Simulation summary

Si4CGe3 (Amm2, No. 38)
functional: HSE06
cell volume V (16 atoms): 294.4 Å³
volume per atom: 18.40 Å³